First-principles data

Crystal  Symmetry  Functional  Result
CsAg3Te2 (cesium silver telluride)  C2/m, no. 12  r2SCAN+rVV10  unit cell volume 707.5 Å³; number of atoms in the cell 24
Zr4AuC2As  P-6m2, no. 187  PBEsol  unit cell volume (Z = 1) 129.8 Å³
Cu4Zn5  I4/mmm  r²SCAN  unit cell volume (Z = 2) 228.4 Å³
LiNi7Mo8O32  C2  r²SCAN  unit cell volume (Z = 2) 1002 Å³